{"formula": "tetragonal AlN", "sg": "P4_2/mnm", "case": "(110) biaxial strain, ε = +1%", "xc": "HSE06+BSE", "n_BSE(589 nm)": 2.173, "observed": "unstrained AlN (P63mc): refractive index 2.15 (at 413.3 nm)"}
{"formula": "cubic Sr3BaO4", "sg": "Pm-3m", "case": "under 4 GPa pressure", "xc": "HSE06+BSE", "n_BSE(589 nm)": 2.020}
{"formula": "ZrGeO4", "sg": "Cmmm", "case": "-0.75% biaxial strain in the (001) plane", "xc": "HSE06+BSE", "n_BSE(589 nm)": 2.134}
{"formula": "trigonal IrLiK2H6", "sg": "P-3m1", "xc": "HSE06+BSE", "n_BSE(589 nm)": 1.913}